Calculated properties

We ran HSE06 hybrid DFT on AgSrP in #194 and found that its conventional cell volume is 140.7 Å³ and its number of formula units Z is 2. When PrGeSi in #74 is calculated with PET-OMat-S (machine-learned potential), the conventional cell volume is 269.3 Å³, the number of formula units Z is 4 and the volume per atom is 22.44 Å³. When Cu2GeCl6 in #148 is calculated with rVV10, the conventional cell volume (hexagonal axes, Z = 3) is 593.5 Å³ and the volume per atom is 21.98 Å³. We ran SevenNet-0 (machine-learned potential) on CaCu5-type Cu5La in #191 and found that its conventional cell volume is 94.77 Å³ and its number of formula units Z is 1. When Ag3F8 in #14 is calculated with r2SCAN meta-GGA, the conventional cell volume (22 atoms) is 299.0 Å³ and the volume per atom is 13.59 Å³. We ran r2SCAN meta-GGA on Ir2Mg5La in #71 and found that its conventional cell volume is 339.4 Å³, its number of formula units Z is 2 and its volume per atom is 21.21 Å³. We ran GGA-PBEsol on Ba2AuN in Cmcm and found that its conventional cell volume is 416.2 Å³ and its number of atoms in the cell is 16. We ran GGA-PBEsol on ZrTi2O6 in Cm and found that its conventional cell volume is 205.8 Å³ and its number of atoms in the cell is 18. We ran optPBE-vdW on L12 Fe3Ga in Pm-3m and found that its conventional cell volume is 49.09 Å³, its number of atoms in the cell is 4 and its volume per atom is 12.27 Å³. When Ga2AlN3 in #42 is calculated with r2SCAN+rVV10, the conventional cell volume is 297.6 Å³, the number of formula units Z is 4 and the volume per atom is 12.40 Å³. When HfCl2Br2 in #13 is calculated with HSE06+D3(BJ), the conventional cell volume is 289.0 Å³ and the number of formula units Z is 2. We ran GGA-PBEsol on SnO2 in #139 and found that its conventional cell volume is 706.6 Å³ and its number of formula units Z is 8.